compound & symmetry & theory & result \\
\hline
Na$_{3}$LuF$_{6}$ & R3 & r2SCAN0 & average volume per atom 13.9 Å3/atom \\
NbW$_{3}$ & P4/mmm & AM05+SOC & electronic DOS in a window of about ±0.2 eV centered on the Fermi energy 0.395 states/eV per atom; average Fermi velocity 7.507 10⁵ m/s \\